Computed values

Q: What does HSE06 with spin-orbit coupling where it matters, at 300 K give for strontium metatantalate (SrTa2O6) [#123] (carriers: electrons)?
A: The m*_DOS,e (HSE06) is 0.76 m0.

Task: estimate the mBEEF result for carbon disulphide (CS2) [#136] (+0.75% (001) biaxial strain).
Answer: effective mass of electrons 1.77 m0

Task: estimate the r2SCAN meta-GGA result for ScZr2Pd2 [#127].
Answer: 3d-projected electron count per Sc site in the occupied bands 1.7, occupied Sc 3d band center relative to the Fermi level -1.31 eV, 4d-projected electron count per Zr site in the occupied bands 3.0, occupied Zr 4d band center relative to the Fermi level -1.95 eV, 4d-projected electron count per Pd site in the occupied bands 9.2 and occupied Pd 4d band center relative to the Fermi level -3.88 eV

Task: estimate the r2SCAN meta-GGA result for Zr2TaNbGe2 [#71].
Answer: electron-phonon coupling strength 0.30, relative contribution of the three lowest phonon branches to λ 33 %, critical temperature for superconductivity 0.00 K, anisotropic T_c 0.00 K, electronic specific heat coefficient γ including electron-phonon enhancement 7.9 mJ/(K² mol of formula units) and density of states at the Fermi level for both spins 0.43 per eV per atom

Q: What does r²SCAN+rVV10 give for TlSrCdBr5 [#15]?
A: The avg. Bader vol. (Tl) is 34.7 Å³, the avg. Bader vol. (Sr) is 19.6 Å³, the avg. Bader vol. (Cd) is 21.3 Å³ and the avg. Bader vol. (Br) is 42.6 Å³.

Task: estimate the r²SCAN+rVV10 result for K2MgSnPo4 [#121].
Answer: density-of-states mass of conduction electrons 0.31 m0, effective DOS N_c (T = 300 K) 4.3e+18 per cm³, energy difference between the first and second conduction bands 2.04 eV, effective mass of a hole (m*_h) 0.67 m0, m_h* (DOS) 2.0 m0 and VB effective density of states at 300 K 7.3e+19 per cm³

Task: estimate the r²SCAN with HSE06 band edges result for a Sr-on-Y antisite defect (Sr_Y) in strontium yttrate (SrY2O4) [#62] (Wyckoff 4c, x = 0.08, y = 0.25, z = 0.39, in the chemical potential limit that most favors the defect) (remark: further charges may be stable).
Answer: defect formation energy at the valence band maximum (q = +1) 1.41 eV, defect formation energy at the valence band maximum (q = 0) 1.35 eV and defect formation energy at the valence band maximum (q = -1) 2.39 eV

Q: What does r2SCAN meta-GGA give for YZr2Ga9 [#123]?
A: The calculated electronic band gap is 0.00 eV.

Task: estimate the r2SCAN meta-GGA result for Zr2BBi [P63/mmc].
Answer: 6p-projected electron count per Bi site in the occupied bands 3.4 and occupied Bi 6p band center relative to the Fermi level -3.11 eV

Task: estimate the r2SCAN meta-GGA result for BaMoN3 [#12].
Answer: Bader partial charge averaged over Ba sites 1.51 e, Bader partial charge averaged over Mo sites 2.19 e and Bader partial charge averaged over N sites -1.23 e

Q: What does rVV10 give for ZrNb2MoS8 [#156]?
A: The calculated electronic band gap is 0.00 eV.

Task: estimate the r²SCAN+rVV10 result for Cu2HgI2Cl2 [#3].
Answer: V_zz at the I nucleus 51.2 ×10²¹ V/m², quadrupole asymmetry parameter for iodine 0.63, magnitude of the I quadrupole coupling constant 852 MHz, highest NQR transition frequency for I 240 MHz, V_zz at the Cl nucleus -8.18 ×10²¹ V/m² and quadrupole asymmetry parameter for chlorine 0.32

Q: What does r2SCAN meta-GGA give for Cs4Cu4Te3Se [Cm] (-4.5% uniaxial strain along [100], other dimensions held)?
A: The lowest zone-centre optic mode frequency (negative when imaginary) is 14.75 cm⁻¹, the direction-averaged optical dielectric constant is 4.372 and the static refractive index n(0) averaged over directions is 2.091.

Task: estimate the r2SCAN meta-GGA result for Mg15Ti2O14NF4 [Pm].
Answer: spectral width of the transparent region above the lowest plasmon frequency 0.21 eV, photon-energy span of the hyperbolic band 0.83 eV, chroma C* 11, CIE L* 35, red–green coordinate a* 7 and CIELAB b* 8

Task: estimate the r2SCAN meta-GGA result for BaAl2GeS6 [#1] (calculated at 300 K).
Answer: κ_L along a in a single 100 nm grain 0.82 W m-1 K-1, κ_L along b in a single 100 nm grain 0.82 W m-1 K-1 and intragrain lattice thermal conductivity along c for a grain size of 100 nm 0.86 W m-1 K-1

Q: What does GGA-PBEsol give for Pt2NiAgAl8 [#10]?
A: The average volume per atom is 14.6 Å³ per atom.